According to DFT (r2SCAN), HgInAsSe in R3m has a cell volume V (hexagonal axes) of 347.8 Å³ and a number of atoms in the cell of 12.

At the PET-OMAD-S (machine-learned potential) level, Pb5SnS3Te3 in P3m1 shows a cell volume V of 347.9 Å³ and a number of formula units Z of 1.

According to hybrid DFT (HSE06), Ca2Rh3Sb in R-3m has a cell volume V (hexagonal axes) of 341.5 Å³ and a number of formula units Z of 3.

At the r²SCAN+rVV10 level, Rb3NaS2 in Ibam shows a cell volume V of 771.8 Å³, a number of atoms in the cell of 24 and a volume per atom of 32.16 Å³.